DFT results

Q: What does r2SCAN with HSE06 band edges give for an oxygen vacancy defect (Vac_O) in ZnPt₃O₆ in Cmmm, no. 65 (site 8p at 0.21 0.37 0) (remark: further charges may be stable)?
A: The PL FWHM (300 K, electron capture, initial charge 0) is 0.25 eV.

Q: What does r2SCAN with HSE06 band edges give for beryllium incorporated on the boron sublattice (Be_B) in Sr₆CaZr(BO₃)₆ in R3̄, no. 148?
A: The PL FWHM (300 K, electron capture, initial charge 0) is 0.80 eV.

Q: What does r2SCAN with HSE06 band edges give for a native oxygen interstitial (Oᵢ) in Rh2O3(II)-type gallium(III) oxide?
A: The PL FWHM (300 K, electron capture, initial charge +1) is 0.70 eV.

Q: What does r2SCAN with HSE06 band edges give for a carbon vacancy defect (Vac_C) in calcium acetylide (CaC₂) in I4/mmm, no. 139?
A: The luminescence band width at room temperature for capture of a hole by the defect with charge 0 is 0.53 eV.

Q: What does r2SCAN with HSE06 band edges give for a zinc vacancy defect (Vac_Zn) in Zn₂GeSiN₄ in I4̄, no. 82 (site 2c at 0 0.5 0.25)?
A: The PL FWHM (300 K, electron capture, initial charge -1) is 0.55 eV.

Task: estimate the r2SCAN+rVV10 with HSE06 band edges result for a magnesium vacancy defect (Vac_Mg) in ordered Mg₀.₅Zn₀.₅Se in Pmn2₁, no. 31.
Answer: PL FWHM (300 K, electron capture, initial charge -1) 0.37 eV

Q: What does DD-RSH-CAM give for gallium incorporated on the germanium sublattice (Ga_Ge) in ordered GeSe₀.₇₅S₀.₂₅ in P1̄, no. 2 (site 2i at 0.24 0.87 0.38)?
A: The PL FWHM (300 K, electron capture, initial charge 0) is 0.36 eV.

Task: estimate the r2SCAN with HSE06 band edges result for aluminum incorporated on the titanium sublattice (Al_Ti) in double perovskite lanthanum magnesium titanate.
Answer: PL FWHM (300 K, electron capture, initial charge 0) 0.66 eV

Q: What does r2SCAN with HSE06 band edges give for O vacancy in La2SiO5 in C2/c (site 4e at 0 0.25 0.25) (remark: further charges may be stable)?
A: The luminescence band width at room temperature for capture of a hole by the defect with charge +1 is 0.63 eV.

Task: estimate the r2SCAN with HSE06 band edges result for aluminum incorporated on the germanium sublattice (Al_Ge) in K₂Ge(IO₃)₆ in R3̄, no. 148.
Answer: PL FWHM (300 K, electron capture, initial charge 0) 0.73 eV

Task: estimate the r2SCAN with HSE06 band edges result for antisite calcium on the tellurium sublattice (Ca_Te) in double perovskite Ba₂CaTeO₆.
Answer: PL FWHM (300 K, electron capture, initial charge -3) 0.53 eV

Q: What does r2SCAN with HSE06 band edges give for chlorine incorporated on the oxygen sublattice (Cl_O) in AlSiO₃ in P3̄1m, no. 162?
A: The luminescence band width at room temperature for capture of a hole by the defect with charge 0 is 0.87 eV.

Task: estimate the r2SCAN with HSE06 band edges result for fluorine incorporated on the oxygen sublattice (F_O) in fergusonite lanthanum niobate in C2/c, no. 15 (site 8f at 0.15 0.29 0.66).
Answer: luminescence band width at room temperature for capture of a hole by the defect with charge 0 0.66 eV

Task: estimate the r2SCAN+rVV10 with HSE06 band edges result for Sn on In's site in InBr3 in R-3.
Answer: luminescence band width at room temperature for capture of a hole by the defect with charge 0 0.46 eV

Task: estimate the r2SCAN with HSE06 band edges result for phosphorus incorporated on the sulfur sublattice (P_S) in strontium disulfide (SrS₂) in I4/mcm, no. 140 (remark: further charges may be stable).
Answer: PL FWHM (300 K, electron capture, initial charge 0) 0.42 eV

Task: estimate the r2SCAN with HSE06 band edges result for a lithium vacancy defect (Vac_Li) in Li₄Ta₃NbO₁₂ in R3, no. 146 (site 3a at 0 0 0.5).
Answer: PL FWHM (300 K, electron capture, initial charge 0) 0.72 eV